Simulation summary

ZrAuGe2 (P4/nmm); r²SCAN; density of states at the Fermi energy: 0.39 per eV per atom